Task: estimate the DFT (PBE) result for B20 cobalt monosilicide (space group P2<sub>1</sub>3).
Answer: unit-cell volume 86.77 Å³ and number of formula units Z 4

Q: What does r²SCAN-L give for Au<sub>3</sub>InSn<sub>2</sub> (space group P6/mmm)?
A: The unit-cell volume is 149.0 Å³, the number of atoms in the cell is 6 and the volume per atom is 24.83 Å³.

Q: What does DFT (r2SCAN) give for La<sub>2</sub>RhCu<sub>2</sub> (space group C2/m)?
A: The unit-cell volume is 453.8 Å³ and the number of formula units Z is 4.

Q: What does DFT (PBEsol) give for SiO2 (space group P6222)?
A: The unit-cell volume (Z = 3) is 124.2 Å³.

Q: What does DFT (r2SCAN) give for Mg<sub>2</sub>Be<sub>3</sub>S<sub>2</sub>Se<sub>3</sub> (space group R3m)?
A: The unit-cell volume (hexagonal axes) is 580.7 Å³, the number of formula units Z is 3 and the volume per atom is 19.36 Å³.

Q: What does DFT (r2SCAN) give for Pr<sub>2</sub>Co<sub>6</sub>Al<sub>19</sub> (space group C2/m)?
A: The unit-cell volume (Z = 4) is 1673 Å³.

Task: estimate the r²SCAN+U result for LuFe<sub>2</sub>O<sub>5</sub> (space group P2<sub>1</sub>/c).
Answer: unit-cell volume 350.1 Å³ and number of atoms in the cell 32

Q: What does WC give for TaZnAl<sub>2</sub> (space group I4/mmm)?
A: The unit-cell volume (8 atoms) is 124.0 Å³ and the volume per atom is 15.50 Å³.

Task: estimate the PBE+D3 result for purple gold (AuAl<sub>2</sub>).
Answer: unit-cell volume (12 atoms) 213.7 Å³

Q: What does DFT (r2SCAN) give for TmNi2In3 (space group Imm2)?
A: The unit-cell volume (Z = 2) is 226.4 Å³.

Task: estimate the hybrid DFT (HSE06) result for La<sub>2</sub>Rh<sub>4</sub>FeP<sub>3</sub> (space group P-4m2).
Answer: unit-cell volume 167.7 Å³, number of atoms in the cell 10 and volume per atom 16.77 Å³

Task: estimate the MS-B86bl result for TaRuGe (space group P-6m2).
Answer: unit-cell volume 45.45 Å³ and number of formula units Z 1

Q: What does DFT (r2SCAN) give for Zn<sub>2</sub>STe (space group P3m1)?
A: The unit-cell volume (8 atoms) is 191.6 Å³.

Q: What does r²SCAN+rVV10 give for MgZn<sub>2</sub>P<sub>2</sub> (space group P4<sub>2</sub>/nmc)?
A: The unit-cell volume is 764.8 Å³ and the number of atoms in the cell is 40.

Task: estimate the PET-MAD-S 1.6 (machine-learned potential) result for Sc<sub>2</sub>In<sub>2</sub>P<sub>3</sub>F<sub>3</sub> (space group C2).
Answer: unit-cell volume 408.6 Å³, number of atoms in the cell 20 and volume per atom 20.43 Å³

Task: estimate the r²SCAN+rVV10 result for Ag<sub>8</sub>Hg<sub>4</sub>Ge<sub>3</sub>NbTe<sub>8</sub>S<sub>8</sub> (space group C2).
Answer: unit-cell volume (64 atoms) 1712 Å³